compound & space group & functional & average volume per atom [Å^3/atom] \\
\hline
Hf$_{2}$GaC & R$\bar{3}$m, rhombohedral & r2SCAN & 16.1 \\
KZnUTe$_{3}$ & P2$_{1}$/m, monoclinic & r²SCAN+rVV10 & 34.9 \\